Computed values

crystal & functional & remark & net magnetic moment [μB/formula unit] \\
\hline
scheelite-type dysprosium niobate & DFT (r2SCAN) & 4f moments left out & 0.00 \\